Simulation summary

At the r2SCAN+rVV10 level, Dy10Sn3Sb3 (space group P-62m) (remark: 4f moments left out) shows a magnetic moment per formula unit of 0.00 μB. At the r2SCAN meta-GGA level, Ti3Mn3InP (space group #38) (remark: doubtful; another spin order may be lower) shows a magnetic moment per formula unit of 3.91 μB. At the r2SCAN meta-GGA level, PdPtCu (space group #164) (remark: the magnetic order is undecided) shows a magnetic moment per formula unit of 0.2 μB. At the r2SCAN meta-GGA level, YVGe (space group #129) (remark: doubtful) shows a magnetic moment per formula unit of 0.58 μB. At the r2SCAN meta-GGA level, Zr2AlSi (space group #38) shows a magnetic moment per formula unit of 0.00 μB. At the r2SCAN meta-GGA level, BaGd2PdO5 (space group #127) shows a magnetic moment per formula unit of 0.00 μB. According to rev-vdW-DF2, hafnium tritelluride (space group #11) has a magnetic moment per formula unit of 0.00 μB. At the r2SCAN+U level, SrCa2V2O8 (space group #148) shows a magnetic moment per formula unit of 0.00 μB. At the r2SCAN meta-GGA level, TaSiTe (space group #129) shows a magnetic moment per formula unit of 0.00 μB. At the BEEF-vdW level, AuNiO2 (space group R-3m) shows a magnetic moment per formula unit of 1.00 μB. At the HSE06 hybrid DFT level, SrZn2N2 (space group #164) shows a magnetic moment per formula unit of 0.00 μB. At the r2SCAN meta-GGA level, CoAl6Si2 (space group #189) shows a magnetic moment per formula unit of 0.00 μB. According to r2SCAN+U, copper(II) gallate (space group #51) has a magnetic moment per formula unit of 0.00 μB. At the optB86b-vdW level, Ge5Sb2Te5 (space group #8) shows a magnetic moment per formula unit of 0.00 μB. According to DFT (PBEsol), Hf2LuCo9 (space group #166) (remark: another spin order may be lower) has a magnetic moment per formula unit of 9.00 μB. At the r2SCAN meta-GGA level, Zr3CuZn8 (space group #160) shows a magnetic moment per formula unit of 1.88 μB. According to DFT (PBEsol), MgTc3Co3P4 (space group P-6m2) has a magnetic moment per formula unit of 0.00 μB. At the r2SCAN meta-GGA level, Zr3ZnN (space group Cmcm) shows a magnetic moment per formula unit of 0.00 μB. According to r2SCAN meta-GGA, Sc2Ti2GeSi (space group #99) has a magnetic moment per formula unit of 0.00 μB. At the r2SCAN meta-GGA level, Sc7Ge4 (space group #12) shows a magnetic moment per formula unit of 0.00 μB. At the r2SCAN meta-GGA level, Nb5Si3B (space group P63/mcm) shows a magnetic moment per formula unit of 0.00 μB. At the r2SCAN meta-GGA level, K3CaHP2O8 (space group #12) shows a magnetic moment per formula unit of 0.00 μB. At the r2SCAN meta-GGA level, AuIn2 (space group P63/mmc) shows a magnetic moment per formula unit of 0.00 μB. According to r2SCAN+rVV10, Ba2ZnUO6 (space group #225) has a magnetic moment per formula unit of 0.00 μB. According to r2SCAN meta-GGA, Ca2CrN3 (space group #2) has a magnetic moment per formula unit of 0.00 μB. At the r2SCAN+D4 level, H2S3Cl3F3 (space group #1) shows a magnetic moment per formula unit of 0.00 μB. At the r2SCAN meta-GGA level, Ni3Pt (space group Pmmm) shows a magnetic moment per formula unit of 2.81 μB. According to r2SCAN meta-GGA, Mg5Hg3Sb (space group P63/mcm) has a magnetic moment per formula unit of 0.00 μB. According to PBEsol+U, Mg7MnO8 (space group P4/mmm) (remark: another spin order may be lower) has a magnetic moment per formula unit of 5.00 μB. According to r2SCAN+rVV10, Sn3TeS5 (space group #24) has a magnetic moment per formula unit of 0.00 μB. At the r2SCAN+rVV10 level, gallium nitride shows a magnetic moment per formula unit of 0.00 μB. According to r2SCAN+rVV10, TiWO2(PO4)2 (space group #1) has a magnetic moment per formula unit of 0.00 μB.